Formula & Space group & Case & lab value & Functional & Remark & Result \\
\hline
orthorhombic NbNi$_3$ & Pmmn, orthorhombic & - & - & DFT-r2SCAN & - & worst-axis resistivity scaling figure of merit ρ$_0$ × λ 22.7 ×10⁻¹⁶ Ω m² \\
monoclinic NiAg$_5$In$_4$ & C2/m, monoclinic & - & - & DFT-PBEsol & - & Θ$_D$ (elastic) 162.0 K \\
Zn0.4375Mg0.5625S0.875Se0.125/Zn0.5625Cd0.4375S on GaAs(001) & - & - & - & HSE06 + spin-orbit coupling & - & ΔE$_c$ (Zn$_{0.5625}$Cd$_{0.4375}$S relative to Zn$_{0.4375}$Mg$_{0.5625}$S$_{0.875}$Se$_{0.125}$) -0.679 eV; ΔE$_v$ (Zn$_{0.4375}$Mg$_{0.5625}$S$_{0.875}$Se$_{0.125}$ relative to Zn$_{0.5625}$Cd$_{0.4375}$S) -0.343 eV; computed bandgap of Zn$_{0.4375}$Mg$_{0.5625}$S$_{0.875}$Se$_{0.125}$ 3.62 eV; computed bandgap of Zn$_{0.5625}$Cd$_{0.4375}$S 2.60 eV \\
orthorhombic V$_4$Cr$_3$Ni & Pmmm, orthorhombic & - & - & DFT-r2SCAN & - & average net Bader charge per V atom 0.58 e; average net Bader charge per Cr atom -0.39 e; average net Bader charge per Ni atom -1.15 e \\
rhombohedral LaPtNiZn & R3m, rhombohedral & - & - & DFT-PBEsol & - & heat of formation -0.62 eV/atom \\
rhombohedral ScNi$_8$Au$_3$ & R3m, rhombohedral & V$_\text{Au}^{0}$ (next to 1 Au, 12 Ni and 3 Sc), 36-atom cell, from the pure elements & - & DFT-HSE06 & doubtful: it includes the strain energy of another functional's geometry & ΔE$_f$ 2.18 eV \\
CoMn2O6 & Cmce & - & - & DFT-HSE06 & - & largest sphere-integrated Mn moment magnitude 2.68 μB; largest sphere-integrated Co moment magnitude 1.12 μB \\
rhombohedral Sr$_3$Ni$_7$B$_2$ & R$\bar{3}$m, rhombohedral & - & - & DFT-r2SCAN & - & hyperbolic bandwidth 0.00 eV; average interband ε₂ between 800 and 2500 nm 42 \\
orthorhombic AgBiSF$_2$ & Cmcm, orthorhombic & - & - & DFT-HSE06 & - & a-axis length 3.854 angstrom; cell length b 14.54 angstrom; lattice parameter c 7.235 angstrom; theoretical density 6.335 g/cm³; mean distance to the closest neighbouring atom 2.339 angstrom; average distance between S and its 2 nearest neighbours 2.355 angstrom \\
RbLaTl2Br6 & R3 & - & - & MACE-MPA-0 (machine-learned potential) & without LO-TO splitting & highest optical phonon frequency at Γ 144 cm^-1 \\
tetragonal Hf$_2$CoIr & P4/mmm, tetragonal & - & - & DFT-r2SCAN & - & absolute value of the spin moment μ$_S$ at the Co site (SOC included) 1.67 μB; absolute value of the spin moment μ$_S$ at the Ir site (SOC included) 0.16 μB; net spin moment with SOC 1.61 μB per formula unit \\
orthorhombic Mg$_6$Sn$_2$Si & Immm, orthorhombic & electrons as charge carriers & - & r2SCAN + spin-orbit coupling & The undoped crystal's own electrons and holes change the coefficient by 10 μV/K or more up to 10¹⁸ per cm³ at 300 K, up to 10¹⁹ at 600 K and up to 10²⁰ at 900 K, and the second set's often at heavier doping and lower temperature too. Those values hang on the gap, and on giving electrons and holes the same relaxation time. r2SCAN usually makes a gap too narrow. HSE06 gives these bands a gap of 0.26 eV & highest power factor normalised by the relaxation time at room temperature 27 ×10¹⁰ W/(m K² s); highest power factor normalised by the relaxation time at 600 K 76 ×10¹⁰ W/(m K² s); highest power factor normalised by the relaxation time at 900 K 130 ×10¹⁰ W/(m K² s) \\
monoclinic Ba$_2$GaSnAs & P2$_1$/m, monoclinic & - & - & r2SCAN + spin-orbit coupling & The undoped crystal's own electrons and holes change the coefficient by 10 μV/K or more up to 10¹⁹ per cm³ at 300 K, up to 10²⁰ at 600 K and up to 10²⁰ at 900 K, and the second set's often at heavier doping and lower temperature too. Those values hang on the gap, and on giving electrons and holes the same relaxation time. r2SCAN usually makes a gap too narrow. HSE06 gives these bands a gap of 0.22 eV & electrical conductivity per relaxation time σ/τ of the undoped material at room temperature 1.5 ×10¹⁸ per Ω m s; electrical conductivity per relaxation time σ/τ of the undoped material at 600 K 4.9 ×10¹⁸ per Ω m s; electrical conductivity per relaxation time σ/τ of the undoped material at 900 K 8.8 ×10¹⁸ per Ω m s \\
Sc3SeS3 & I4132 & neutral Se vacancy, Se-rich & - & DFT-r2SCAN & - & unrelaxed formation energy E$_f$ 4.32 eV; total magnetic moment change ΔM 0.0 μB \\
monoclinic C$_{12}$H$_8$Cl$_4$N$_2$ & C2/c, monoclinic & - & - & r2SCAN+rVV10 & - & Cl 3p orbital occupancy per atom 5.1; mean energy of the filled chlorine 3p states measured from the valence band edge -4.20 eV \\
orthorhombic Bi$_2$S$_3$ & - & - & formation enthalpy = -0.2966 eV/atom (bismuthinite) & DFT-HSE06 & - & heat of formation -0.35 eV/atom \\
chalcopyrite LiInSe$_2$ & - & - & - & r2SCAN and r2SCAN+rVV10 & - & highest linear electro-optical (Pockels) coefficient 3.78 pm/V; largest EO figure of merit n³r 45.9 pm/V; maximum electro-optic figure of merit n³r/ε (ε along the field) 5.39 pm/V \\
orthorhombic Cs$_4$OF$_2$ & Pbam, orthorhombic & - & - & DFT-HSE06 & - & computed bandgap energy 3.25 eV \\
monoclinic Na$_2$ZrSe$_3$ & C2/m, monoclinic & - & - & DFT-r2SCAN & - & static ε$_r$ 19.8 \\
rhombohedral PaOSBr & R3m, rhombohedral & - & - & r2SCAN shifted to the HSE06 gap + spin-orbit coupling & - & computed absorption onset energy minus bandgap 0.22 eV; optical absorption edge at 10 μm⁻¹ (direct transitions only) 2.71 eV; absorption coefficient at 589 nm from direct transitions 0.00 per μm; maximum theoretical PV efficiency for a 0.5-micrometer-thick absorber (direct absorption only) 12.1 % \\
trigonal SrVAsO$_6$ & P$\bar{3}$1c, trigonal & - & - & DFT-r2SCAN & - & electron effective mass 1.40 m0 \\
tetragonal In$_3$GaAs$_4$ & P$\bar{4}$m2, tetragonal & V$_\text{As}^{0}$ (site 4 of 5), 32-atom cell & - & DFT-r2SCAN & - & computed highest occupied to lowest unoccupied eigenvalue gap 0.000 eV \\
Rb2LiSbCl6 & Fm-3m & - & - & r2SCAN+rVV10 & - & electron effective mass 0.73 m0 \\
tetragonal GeO$_2$ & - & Sb$_\text{Ge}$ & - & DFT-HSE06 & - & total magnetic moment in charge state +1 0 μB \\
orthorhombic Gd$_2$Co$_3$Si$_5$ & Ibam, orthorhombic & - & - & DFT-r2SCAN & - & density of states at the Fermi level 0.49 per eV per atom \\
La4GaAl & C2/m & - & - & DFT-r2SCAN & - & single-crystal elastic constant C46 0.7 GPa \\
beta-MoSi2 & P6222 & - & - & optB86b-vdW & - & median optical transition energy 2.865 eV \\
PbMgIn2I6 & R3 & - & - & r2SCAN+rVV10 & - & Pb 6s orbital occupancy per atom 2.0; mean energy of the filled lead 6s states measured from the valence band edge -7.33 eV; Pb 6p orbital occupancy per atom 1.5; In 5s orbital occupancy per atom 2.0; mean energy of the filled indium 5s states measured from the valence band edge -2.49 eV; In 5p orbital occupancy per atom 0.9 \\
orthorhombic K$_3$Fe$_2$O$_4$ & Fdd2, orthorhombic & - & - & r2SCAN+U & - & theoretical density 3.39 g/cm³; E$_{hull}$ (compound itself excluded from the hull) 36 meV per atom \\
tetragonal V$_3$MoC$_4$ & P4/mmm, tetragonal & - & - & DFT-PBEsol & - & volume per atom 9.1 A^3/atom \\
trigonal Ca$_3$Pt$_2$Zn$_2$As$_4$ & P$\bar{3}$m1, trigonal & - & - & DFT-r2SCAN & - & mean Ca Bader volume 13.8 Å^3; mean Pt Bader volume 26.8 Å^3; mean Zn Bader volume 15.4 Å^3; mean As Bader volume 27.0 Å^3 \\
triclinic Zn$_4$In$_3$GaAs$_4$Te$_4$ & P1, triclinic & - & - & r2SCAN+rVV10 & - & shear modulus 27 GPa; Young modulus 71 GPa \\